Formula	Space group	Method	Result
Zr2CoNiSb2	P-4m2	optB88-vdW	conventional cell volume 114.7 Å³; number of formula units Z 1
Heusler MgNi2In	Fm-3m, #225	TM	unit cell volume 226.0 Å³; number of atoms in the cell 16
cubic GaSb	-	DFT-PBE	unit cell volume (8 atoms) 242.4 Å³
C6NH6Br3	P2_1/m, #11	r²SCAN+D3(BJ)	unit cell volume 438.7 Å³; number of formula units Z 2
OsSnPb	Ima2, #46	DFT-HSE06	volume of the unit cell (12 atoms) 245.4 Å³
NbReO4Cl4	C2	r²SCAN+rVV10	cell volume (20 atoms) 419.0 Å³
Ga2TeS2	Cc, #9	r²SCAN+rVV10	volume of the conventional unit cell 487.8 Å³; number of atoms in the cell 20
Ba2FePtO6	Fm-3m, #225	DFT-r2SCAN	volume of the conventional unit cell (Z = 4) 521.7 Å³